Crystal; Space group; Functional; Remark; Energy relative to the composition-weighted average of NaH and KH in their Fm-3m forms [meV/atom]
ordered K0.25Na0.75H; No. 221; DFT (LDA); doubtful: it includes the strain energy of another functional's geometry; 48.47